Simulation summary

compound & symmetry & functional & result \\
\hline
rhombohedral AuRuF$_6$ & R$\bar{3}$ & DFT-r2SCAN & sizes of spin moments (with spin-orbit coupling, Au) 0.24 μB; sizes of spin moments (with spin-orbit coupling, Ru) 1.47 μB; net spin moment (with spin-orbit coupling) 2.95 μB per formula unit \\
orthorhombic Fe$_5$PdPt$_6$ & Cmmm & DFT-r2SCAN & sizes of spin moments (with spin-orbit coupling, Pd) 0.32 μB; sizes of spin moments (with spin-orbit coupling, Pt) 0.43 μB; net spin moment (with spin-orbit coupling) 19.13 μB per formula unit \\
cubic Fr$_2$AgAmBr$_6$ & Fm$\bar{3}$m & r²SCAN+rVV10 & sizes of spin moments (with spin-orbit coupling, Am) 5.66 μB \\
monoclinic Rb$_2$NaNpSe$_4$ & P2/m & r²SCAN+rVV10 & sizes of spin moments (with spin-orbit coupling, Np) 2.42 μB; sizes of spin moments (with spin-orbit coupling, Se) 0.12 μB \\